formula  symmetry  functional  distance between the nearest phosphorus and oxygen atoms [angstrom]  distance between the nearest beryllium and oxygen atoms [angstrom]  distance between the nearest lead and oxygen atoms [angstrom]
PbBe₂P₂O₈  No. 14  r2SCAN  1.51  1.59  2.56